First-principles data

r²SCAN run on lithium strontium cerium fluoride (Li2SrCeF8) (I-4) finished: energy separation between the two lowest conduction bands = 0.04 eV, mh* = 21 m0, valence-band density-of-states effective mass = 31 m0, effective valence band density of states (300 K) = 4.3e+21 cm^-3, VB1–VB2 splitting = 0.00 eV